{"formula": "TiCuLa2O6", "sg": "No. 15", "xc": "HSE06 hybrid DFT", "unit cell volume (80 atoms) [Å³]": 1022}
{"formula": "Al2LiKSi2", "sg": "No. 99", "xc": "mBEEF", "unit cell volume [Å³]": 137.3, "number of atoms in the cell": 6, "volume per atom [Å³]": 22.89}
{"formula": "Al3YO6", "sg": "No. 148", "xc": "HSE12s", "unit cell volume (hexagonal axes, 30 atoms) [Å³]": 307.8, "volume per atom [Å³]": 10.26}
{"formula": "CaSrBa2P2O", "sg": "No. 71", "xc": "HSE06 hybrid DFT", "unit cell volume (Z = 2) [Å³]": 379.0, "volume per atom [Å³]": 27.07}
{"formula": "PtHBr", "sg": "No. 40", "xc": "r2SCAN+rVV10", "unit cell volume [Å³]": 213.6, "number of atoms in the cell": 12, "volume per atom [Å³]": 17.80}
{"formula": "AgCo2", "sg": "No. 139", "xc": "DFT (PBEsol)", "unit cell volume (6 atoms) [Å³]": 75.48}
{"formula": "Ga2SiBr6", "sg": "No. 2", "xc": "r2SCAN+D4", "unit cell volume (Z = 2) [Å³]": 621.9}
{"formula": "Bi2Sb2STeSe4", "sg": "No. 6", "xc": "PET-OMat-S+D3(BJ) (machine-learned potential)", "unit cell volume (10 atoms) [Å³]": 279.4, "volume per atom [Å³]": 27.94}
{"formula": "Ti2CrZn", "sg": "P4/mmm", "xc": "r2SCAN meta-GGA", "unit cell volume [Å³]": 58.49, "number of atoms in the cell": 4, "volume per atom [Å³]": 14.62}
{"formula": "Al4SiC4", "sg": "No. 59", "xc": "r2SCAN meta-GGA", "unit cell volume (36 atoms) [Å³]": 401.0}
{"formula": "PtLaP", "sg": "No. 194", "xc": "r2SCAN meta-GGA", "unit cell volume [Å³]": 127.4, "number of formula units Z": 2}
{"formula": "SrBi2O6", "sg": "P-31m", "xc": "r2SCAN meta-GGA", "unit cell volume (9 atoms) [Å³]": 144.3}
{"formula": "InGaN2", "sg": "R-3m", "xc": "GFN1-xTB (tight binding)", "unit cell volume (hexagonal axes, 12 atoms) [Å³]": 151.1, "volume per atom [Å³]": 12.59}
{"formula": "TiFe2Si", "sg": "No. 139", "xc": "r2SCAN meta-GGA", "unit cell volume (16 atoms) [Å³]": 180.2}
{"formula": "ZnSbP", "sg": "No. 160", "xc": "DFT (PBEsol)", "unit cell volume (hexagonal axes) [Å³]": 178.8, "number of atoms in the cell": 9}
{"formula": "Ir2Hf", "sg": "No. 65", "xc": "r2SCAN meta-GGA", "unit cell volume [Å³]": 191.5, "number of atoms in the cell": 12}
{"formula": "Cd3ZnSe8", "sg": "No. 148", "xc": "DFT (PBEsol)", "unit cell volume (hexagonal axes) [Å³]": 829.1, "number of formula units Z": 3}
{"formula": "zinc-blende SiGe", "sg": "No. 216", "xc": "WC", "unit cell volume [Å³]": 171.5, "number of formula units Z": 4}
{"formula": "RhGaCuO4", "sg": "No. 74", "xc": "r2SCAN+U", "unit cell volume [Å³]": 298.2, "number of atoms in the cell": 28}
{"formula": "Be4BN", "sg": "No. 141", "xc": "r2SCAN meta-GGA", "unit cell volume (24 atoms) [Å³]": 171.1}
{"formula": "BaIr5B3", "sg": "Cm", "xc": "r2SCAN meta-GGA", "unit cell volume [Å³]": 2223, "number of atoms in the cell": 144}
{"formula": "HgCdS2", "sg": "No. 31", "xc": "PBE+D3(BJ)", "unit cell volume [Å³]": 204.0, "number of atoms in the cell": 8, "volume per atom [Å³]": 25.50}
{"formula": "ZnPbSTe", "sg": "No. 119", "xc": "SevenNet-l3i5 (machine-learned potential)", "unit cell volume (Z = 4) [Å³]": 422.1}
{"formula": "InGaSb2P4", "sg": "Amm2", "xc": "HSEsol", "unit cell volume [Å³]": 330.9, "number of formula units Z": 2}